According to PBE, AuAgIn6 [R-3m] has a conventional cell volume (hexagonal axes) of 627.0 Å³, a number of formula units Z of 3 and a volume per atom of 26.12 Å³.
At the PET-OMat (a learned potential that was trained on PBE), at its own relaxed structure and not DFT's level, AlSb [F-43m] shows a volume of the conventional unit cell (Z = 4) of 241.8 Å³.
According to r2SCAN, AlPTe2Se2 [#1] has a cell volume of 183.8 Å³ and a number of atoms in the cell of 6.
According to r2SCAN+rVV10, DyInI3Br [#14] has a volume of the unit cell of 960.5 Å³ and a number of formula units Z of 4.
At the LDA level, GeSn4 [#166] shows a volume of the unit cell (hexagonal axes) of 958.2 Å³ and a number of atoms in the cell of 30.
According to r2SCAN, InGaNAs [#6] has a cell volume of 151.9 Å³ and a number of atoms in the cell of 8.
According to r2SCAN+rVV10, CoAgAl2 [#119] has a volume of the unit cell of 108.7 Å³ and a number of atoms in the cell of 8.
According to r2SCAN, WMoTe4 [P-6m2] has a cell volume of 161.9 Å³, a number of formula units Z of 1 and a volume per atom of 26.99 Å³.
At the r2SCAN+rVV10 level, CdMn2Cl6 [P-31m] shows a volume of the unit cell of 209.3 Å³ and a number of atoms in the cell of 9.
At the PBE level, Na2LiTlTe3 [#123] shows a unit-cell volume (7 atoms) of 240.7 Å³.
According to HSE06, Ca2MgNSb [#123] has a unit cell volume of 103.6 Å³, a number of atoms in the cell of 5 and a volume per atom of 20.72 Å³.
According to r2SCAN+rVV10, La4GeTe3 [Cmmm] has a volume of the unit cell (Z = 2) of 530.6 Å³.
According to PBEsol, AgLiBi2O6 [#146] has a volume of the conventional unit cell (hexagonal axes, Z = 3) of 386.5 Å³ and a volume per atom of 12.88 Å³.
According to PBEsol, BeZn3STe3 [#160] has a unit-cell volume (hexagonal axes, 24 atoms) of 577.3 Å³.
At the PBE level, K8Se3S [#221] shows a volume of the unit cell of 453.1 Å³ and a number of atoms in the cell of 12.
According to HSE06, Ba3SiN3 [#148] has a volume of the conventional unit cell (hexagonal axes) of 931.1 Å³ and a number of formula units Z of 6.
According to r2SCAN, KCoB3O6 [#20] has a unit cell volume of 639.8 Å³, a number of formula units Z of 4 and a volume per atom of 14.54 Å³.
At the r2SCAN level, PtSiS [#31] shows a unit cell volume of 100.7 Å³ and a number of formula units Z of 2.
At the r2SCAN level, Zn2Pb3Te5 [I-4m2] shows a cell volume (20 atoms) of 775.9 Å³.
At the HSE06 level, TiAl3-type VPt3 shows a cell volume (Z = 2) of 119.0 Å³.
At the PBE+D3(BJ) level, TaSnTe4 [#10] shows a volume of the conventional unit cell of 175.6 Å³ and a number of atoms in the cell of 6.
At the mBEEF level, MoTa2NbC4 [#123] shows a unit-cell volume (Z = 1) of 86.07 Å³ and a volume per atom of 10.76 Å³.
According to rigid-ion Morse (force field), hexagonal Gd2O3 has a unit cell volume of 74.34 Å³, a number of atoms in the cell of 5 and a volume per atom of 14.87 Å³.
At the r2SCAN+U level, BaFe4O7 [#59] shows a unit cell volume of 320.2 Å³ and a number of formula units Z of 2.
At the r2SCAN level, ZrAuRh [#107] shows a volume of the unit cell of 105.5 Å³ and a number of formula units Z of 2.
At the PET-OMAD-S (machine-learned potential) level, NiAl3 [#12] shows a unit-cell volume (8 atoms) of 110.7 Å³.
According to HSE06, pyrite-type CdO2 has a volume of the conventional unit cell of 150.4 Å³ and a number of atoms in the cell of 12.
According to HSE06, BiIn2GaS6 [#11] has a unit cell volume (Z = 2) of 478.5 Å³ and a volume per atom of 23.93 Å³.
At the r2SCAN level, GaAl12 [#2] shows a unit-cell volume of 415.7 Å³, a number of atoms in the cell of 26 and a volume per atom of 15.99 Å³.
According to PBE, NaFeNb2O6 [#123] has a unit-cell volume (10 atoms) of 125.2 Å³ and a volume per atom of 12.52 Å³.
At the r2SCAN level, RhSe2 [#136] shows a volume of the unit cell (Z = 2) of 124.1 Å³ and a volume per atom of 20.69 Å³.
At the r2SCAN level, In5Zr5Nb4N6 [#156] shows a unit cell volume of 314.0 Å³ and a number of atoms in the cell of 20.